DFT results

* nine-layer rhombohedral barium ruthenium trioxide, O 1s core level, reference: IrO2, in space group 136: r2SCAN binding energy below the valence band edge 529.05 eV, XPS binding energy shift -0.95 eV, initial-state contribution to the core-level shift -1.21 eV, screening contribution to the core-level shift 0.26 eV
* ordered Ga$_{0.875}$Al$_{0.125}$Sb in F$\bar{4}$3m, Ga 2p3/2 core level: HSE06 binding energy below the valence band edge 1113.89 eV
* Lu$_{2}$BaO$_{4}$ in Pnma, Ba 3d5/2 core level: HSE06 binding energy below the valence band edge 773.13 eV
* wolframite InTaO4 in P2/c, Ta 4f7/2 core level: HSE06 binding energy below the valence band edge 22.47 eV
* γ-Ta$_{2}$Ba$_{4}$O$_{9}$ in P6$_{3}$/m, Ba 3d core level, reference: barium, in space group 229: r2SCAN binding energy below the valence band edge 778.13 eV, XPS binding energy shift -2.37 eV, initial-state contribution to the core-level shift -4.35 eV, screening contribution to the core-level shift 1.97 eV
* cinnabar-type mercuric selenide, Hg 4f7/2 core level: HSE06 binding energy below the valence band edge 98.36 eV
* Sn$_{3}$Ba$_{4}$O$_{10}$ in I4/mmm, Ba 3d core level, reference: barium, in space group 229: r2SCAN binding energy below the valence band edge 777.81 eV, XPS binding energy shift -2.69 eV, initial-state contribution to the core-level shift -4.55 eV, screening contribution to the core-level shift 1.86 eV
* Sn$_{4}$C$_{2}$O$_{12}$P$_{2}$ in P2$_{1}$/c, Sn 3d5/2 core level: HSE06 binding energy below the valence band edge 482.71 eV